We ran r²SCAN shifted to the HSE06 gap on Ba2CdZnO2Se2 (space group P3m1) and found that its calculated onset above band gap is 0.04 eV, its onset of direct absorption at 10 per μm is 3.24 eV, its direct absorption at 589 nm is 0.00 per μm and its efficiency of an ideal solar cell 0.5 μm thick by direct absorption is 7.6 %.

When NbCuSn (space group Pnma) is calculated with r2SCAN, the resistivity times mean free path along worst axis is 78.3 ×10⁻¹⁶ Ω m².